Computed values

MoPd₃ intermetallic [No. 139] by PBEsol+DMFT → electronic specific heat coefficient 9.536 mJ/(mol K²)
NbIrSi [Imma] by PBEsol+DMFT → electronic specific heat coefficient 4.065 mJ/(mol K²)
Hf₂ZrNbN₄ (hafnium zirconium niobium nitride) [No. 156] by PBEsol+DMFT → electronic specific heat coefficient 7.512 mJ/(mol K²)
W₂IrCu intermetallic [No. 139] by PBEsol+DMFT → electronic specific heat coefficient 10.708 mJ/(mol K²)
Cu₃InS₆ (copper indium sulfide) [No. 65] by PBEsol+DMFT → electronic specific heat coefficient 12.88 mJ/(mol K²)
H2 O5 V2 [No. 12], +2.4% biaxial strain in (001), no Poisson relaxation by PBEsol+DMFT → electronic specific heat coefficient 95.94 mJ/(mol K²)
CaCo₂O₆ (calcium cobalt oxide) [No. 162], uniaxially strained by +2.25% along [112̄0], zero transverse strain by PBEsol+DMFT → electronic specific heat coefficient 92.07 mJ/(mol K²)
Ta2VCo3 [P63/mmc] by PBEsol+DMFT → electronic specific heat coefficient 17.568 mJ/(mol K²)